Simulation summary

In<sub>2</sub>GaCl<sub>3</sub> (P-1) was studied in r2SCAN+rVV10, where its minimum Ga–Cl interatomic distance equals 2.55 Å and its minimum In–Cl interatomic distance equals 2.81 Å.
Within DFT (r2SCAN), V3Cr (Immm) is found to have a minimum V–Cr interatomic distance of 2.48 Å.
Rb3Ag2MgF9 (P-3m1) was studied in DFT (r2SCAN), where its minimum Mg–F interatomic distance equals 1.99 Å, its minimum Ag–F interatomic distance equals 2.17 Å and its minimum Rb–F interatomic distance equals 3.00 Å.
Zr<sub>4</sub>CoSi (I422) was studied in DFT (r2SCAN), where its minimum Co–Si interatomic distance equals 2.71 Å and its minimum Zr–Co interatomic distance equals 2.78 Å.
YGaGe (Cc) was studied in DFT (r2SCAN), where its minimum Ga–Ge interatomic distance equals 2.41 Å and its minimum Y–Ga interatomic distance equals 2.97 Å.
ScSnO<sub>2</sub> (R-3m) was studied in DFT (r2SCAN), where its minimum Sc–O interatomic distance equals 2.13 Å and its minimum Sn–O interatomic distance equals 2.30 Å.
Within r2SCAN+rVV10, C<sub>6</sub>H<sub>14</sub>ClEuN<sub>10</sub>O<sub>7</sub> (P-1) is found to have a minimum H–Cl interatomic distance of 2.15 Å and a minimum Eu–O interatomic distance of 2.38 Å.
K<sub>2</sub>Al(CO<sub>3</sub>)(PO<sub>4</sub>) (P2<sub>1</sub>/m) was studied in DFT (r2SCAN), where its minimum C–O interatomic distance equals 1.23 Å, its minimum P–O interatomic distance equals 1.54 Å, its minimum Al–O interatomic distance equals 1.84 Å and its minimum K–O interatomic distance equals 2.47 Å.